crystal	symmetry	functional	estimated energy separation from the Ce³⁺ 5d state to the conduction band minimum [eV]
LiBaGa<sub>2</sub>AlN<sub>4</sub>	I4/m	r2SCAN+U, at the ground state's structure	0.64
SrSc2O4	Pnma	r2SCAN+U, at the ground state's structure	0.55
Li2LaAlO4	I-42m	r2SCAN+U, at the ground state's structure	0.77
yttrium oxyfluoride	P2<sub>1</sub>/c	r2SCAN+U, at the ground state's structure	0.74